Simulation summary

Formula  Functional  Spin moment of Ni [μB]  Spin moment of V [μB]
L21 Ni2VGa  RPBE  0.00  0.00